Calculated properties

We ran r²SCAN on BaMgSn (Pnma, #62) and found that its r²SCAN energy gap without spin-orbit interaction is 0.20 eV.

When C6H6BNO4 (P21/c) is calculated with r²SCAN, the r²SCAN energy gap without spin-orbit interaction is 2.66 eV.